crystal	symmetry	theory	magnetic moment per formula unit [μB]
RhBi	Pnma	r²SCAN	0.00
LuThIr₄	F4̄3m	r²SCAN	0.00